First-principles data

At the r2SCAN meta-GGA level, Y₈Ni₂Pd (C2/m, #12) shows a magnetization of 0.037 T and a spin polarization at the Fermi level of 0.0 %.
At the r2SCAN+U+rVV10 level, Na₃Mn₂Br₈ (C2/m, #12) shows a magnetization of 0.30 T and a spin polarization at the Fermi level of 100 %.
According to r2SCAN+U+rVV10, Tl₃WBr₂Cl₆ (P1̄, #2) has a magnetization of 0.032 T.
According to r2SCAN meta-GGA, ZrPdAl (Pnma) has a magnetization of 0.13 T and a spin polarization at the Fermi level of 8 %.
At the r2SCAN meta-GGA level, VFe₄Au (F4̄3m, #216) shows a magnetization of 1.12 T and a spin polarization at the Fermi level of -65 %.
According to r2SCAN meta-GGA, Na₃Pd₅F₁₂ (C2/m, #12) has a magnetization of 0.12 T and a spin polarization at the Fermi level of -100 %.
At the r2SCAN meta-GGA level, FeNiRh₄ (Pmmm, #47) shows a magnetization of 0.055 T and a spin polarization at the Fermi level of 2 %.
At the r2SCAN meta-GGA level, EuMn4Al8 (I4/mmm) shows a magnetization of 0.26 T and a spin polarization at the Fermi level of -49 %.
According to r2SCAN meta-GGA, Ti₂MoSb (P4/mmm, #123) has a magnetization of 0.050 T and a spin polarization at the Fermi level of -19 %.
According to r2SCAN+rVV10, CsRbOs2O8 (C2/m) has a magnetization of 0.079 T.
At the r2SCAN meta-GGA level, WCrMnGa (F4̄3m, #216) shows a magnetization of 0.45 T and a spin polarization at the Fermi level of -99 %.
At the r2SCAN meta-GGA level, Sc₂FePt₉ (P4/mmm, #123) shows a magnetization of 0.32 T and a spin polarization at the Fermi level of 4 %.
According to r2SCAN meta-GGA, LaScP (P4/nmm, #129) has a magnetization of 0.16 T and a spin polarization at the Fermi level of 51 %.
According to r2SCAN meta-GGA, Zr2MnPd (P4/mmm) has a magnetization of 0.28 T and a spin polarization at the Fermi level of 19 %.
According to r2SCAN meta-GGA, V₂Co₉Ni (P4/mmm, #123) has a magnetization of 0.94 T and a spin polarization at the Fermi level of -89 %.
According to r2SCAN meta-GGA, ScTi₂GaN (P4/mmm, #123) has a magnetization of 0.068 T and a spin polarization at the Fermi level of 21 %.
According to r2SCAN+U, Am₂Ti₃O₈ (C2/m, #12) has a magnetization of 0.96 T and a spin polarization at the Fermi level of 100 %.
At the r2SCAN meta-GGA level, NiCu₃ (Cmmm, #65) shows a magnetization of 0.087 T and a spin polarization at the Fermi level of -21 %.
At the r2SCAN meta-GGA level, Nb₂VCo₉ (P4/mmm, #123) shows a magnetization of 0.46 T and a spin polarization at the Fermi level of -89 %.
At the r2SCAN+U+rVV10 level, HgNi₅Br₁₂ (C2/m, #12) shows a magnetization of 0.053 T.
According to r2SCAN+U+rVV10, KCrSn2Br8 (P-1) has a magnetization of 0.093 T.
At the r2SCAN+rVV10 level, Rb₃Ce₃TiS₈ (R3̄m, #166) shows a magnetization of 0.079 T and a spin polarization at the Fermi level of 100 %.
According to r2SCAN meta-GGA, NiPd₄Pt (C2/m, #12) has a magnetization of 0.38 T and a spin polarization at the Fermi level of -55 %.
At the r2SCAN meta-GGA level, VRhPt₁₄ (P4/mmm, #123) shows a magnetization of 0.074 T and a spin polarization at the Fermi level of -14 %.
At the r2SCAN meta-GGA level, TiMn₂B₄ (Immm, #71) shows a magnetization of 0.90 T and a spin polarization at the Fermi level of -2 %.
According to r2SCAN meta-GGA, V₄Mn₃Ru (Pmmm, #47) has a magnetization of 0.045 T and a spin polarization at the Fermi level of 19 %.
According to r2SCAN meta-GGA, CaNiPu₂N₄ (Cmcm, #63) has a magnetization of 0.62 T and a spin polarization at the Fermi level of 100 %.
At the r2SCAN meta-GGA level, Mn₃Ni₁₂Zn (P4/mmm, #123) shows a magnetization of 1.16 T and a spin polarization at the Fermi level of -49 %.
According to r2SCAN+U, TlFe₂SnO₆ (P1, #1) has a magnetization of 0.098 T and a spin polarization at the Fermi level of 83 %.
At the r2SCAN+U level, SrMn₃(BO₃)₄ (C2, #5) shows a magnetization of 0.64 T.
At the r2SCAN+U level, Ca₃NiMnO₆ (R3̄c, #167) shows a magnetization of 0.092 T.
According to r2SCAN meta-GGA, Ti3Au4 (I4/mmm) has a magnetization of 0.063 T and a spin polarization at the Fermi level of 3 %.